DFT results

BaSr7Ti8O24 [No. 221]
functional: DFT-r2SCAN
cell volume V: 481.2 Å³
number of atoms in the cell: 40

δ-NbN
functional: DFT-PBE
unit cell volume (8 atoms): 86.27 Å³
volume per atom: 10.78 Å³

LaLu5IrSe2 [Amm2]
functional: DFT-r2SCAN
cell volume (Z = 2): 433.9 Å³

antifluorite Mg2Sn
functional: CHGNet 0.3.0 (machine-learned potential)
unit cell volume: 316.3 Å³
number of atoms in the cell: 12

Ti5MoSb2 [No. 115]
functional: PET-OMat-S (machine-learned potential)
volume of the unit cell: 138.9 Å³
number of formula units Z: 1
volume per atom: 17.36 Å³

Ba3Ru2TaO9 [No. 194]
functional: DFT-r2SCAN
cell volume (Z = 2): 406.2 Å³
volume per atom: 13.54 Å³

Mg6HfO8 [Fm-3m]
functional: MACE-MPA-0 (machine-learned potential)
volume of the conventional unit cell: 649.7 Å³
number of formula units Z: 4

InGa3S4 [No. 156]
functional: PBE+D3(BJ)
cell volume: 180.2 Å³
number of atoms in the cell: 8

Mg2LiGe [No. 216]
functional: rSCAN
cell volume (16 atoms): 299.4 Å³
volume per atom: 18.71 Å³

Ca2Ir2InSn3 [No. 8]
functional: DFT-r2SCAN
unit cell volume (Z = 2): 356.3 Å³

MgB2C2 [No. 58]
functional: DFT-HSE06
volume of the unit cell: 91.81 Å³
number of formula units Z: 2
volume per atom: 9.181 Å³

MgSO4 [No. 63]
functional: DFT-PBE
unit cell volume: 275.5 Å³
number of formula units Z: 4

Sn3Ge2Pb7 [No. 8]
functional: PET-OMat-S (machine-learned potential)
unit-cell volume (24 atoms): 921.0 Å³
volume per atom: 38.38 Å³

PaIr2Ga [Pnma]
functional: DFT-r2SCAN
conventional cell volume: 288.5 Å³
number of atoms in the cell: 16

In2Al3AsBi4 [No. 160]
functional: r²SCAN-L
unit-cell volume (hexagonal axes, 30 atoms): 984.5 Å³

Na2YBiSb [No. 129]
functional: DFT-PBEsol
volume of the conventional unit cell: 286.0 Å³
number of formula units Z: 2

Po3Se2S4 [No. 1]
functional: HSE06+D3(BJ)
volume of the conventional unit cell: 231.0 Å³
number of formula units Z: 1

Cu2Fe3PdO8 [No. 166]
functional: r²SCAN+U
conventional cell volume (hexagonal axes, Z = 3): 454.4 Å³
volume per atom: 10.82 Å³

Cs2YScO4 [No. 164]
functional: DFT-r2SCAN
volume of the conventional unit cell (Z = 1): 139.2 Å³

Tl4SiS4 [No. 216]
functional: DFT-PBE
cell volume V: 1315 Å³
number of formula units Z: 4
volume per atom: 36.54 Å³

Cu2SSe [No. 187]
functional: PBE+U
unit cell volume: 65.86 Å³
number of formula units Z: 1

In2AlGaS6 [No. 187]
functional: SevenNet-0 (machine-learned potential)
volume of the unit cell: 215.7 Å³
number of formula units Z: 1

BaV4O9 [No. 85]
functional: r²SCANh
volume of the unit cell (28 atoms): 409.6 Å³

NiTi2S4 [No. 12]
functional: revPBE
cell volume V (14 atoms): 234.0 Å³